Calculated properties

NbIr (space group P4/mmm)
functional: vdW-DF3-opt2
formation energy per atom: -0.55 eV atom⁻¹

Fe3Sn2 (space group Pnma)
functional: r2SCAN
ρ × λ (worst axis): 21.5 ×10⁻¹⁶ Ω m²
current spin polarisation P: 76 %

Ge3TeSe2 (space group P21/m)
functional: r2SCAN+rVV10
calculated E$_{gap}$: 0.26 eV

C$_{34}$H$_{26}$Co$_{2}$N$_{8}$O$_{10}$ (space group P$\bar{1}$)
functional: r2SCAN+rVV10
stiffness coefficient c$_{11}$: 54.0 GPa
stiffness coefficient c$_{12}$: 27.9 GPa
stiffness coefficient c$_{13}$: 31.7 GPa
stiffness coefficient c$_{22}$: 38.1 GPa
stiffness coefficient c$_{23}$: 21.7 GPa
stiffness coefficient c$_{33}$: 55.8 GPa